tetragonal AgZn2InTe4 (I-42m) by DFT-HSE06 → lattice thermal conductivity along a at 300 K by the Boltzmann equation in HSE06 4.30 W/(m K), lattice thermal conductivity along b at 300 K by the Boltzmann equation in HSE06 4.30 W/(m K), lattice thermal conductivity along c at 300 K by the Boltzmann equation in HSE06 4.23 W/(m K), free path beyond which half of the heat is carried at 300 K by the Boltzmann equation in HSE06 128.0 nm, mean lattice thermal conductivity with one isotope of each element at 300 K by the Boltzmann equation in HSE06 4.32 W/(m K), share of the heat-carrying phonons' scattering that is by four-phonon collisions at 300 K by the Boltzmann equation in HSE06 19.5 %
monoclinic In3AsP2 (Cc) by DFT-HSE06 → lattice thermal conductivity along a at 300 K by the Boltzmann equation in HSE06 40.73 W/(m K), lattice thermal conductivity along b at 300 K by the Boltzmann equation in HSE06 37.02 W/(m K), lattice thermal conductivity along c at 300 K by the Boltzmann equation in HSE06 39.91 W/(m K), free path beyond which half of the heat is carried at 300 K by the Boltzmann equation in HSE06 952.7 nm, mean lattice thermal conductivity with one isotope of each element at 300 K by the Boltzmann equation in HSE06 39.03 W/(m K), share of the heat-carrying phonons' scattering that is by four-phonon collisions at 300 K by the Boltzmann equation in HSE06 24.2 %